DFT results

Compound, Theory, μ_spin(Ti) [μ_B]
LiO4Ti2 spinel, B3LYP, 0.59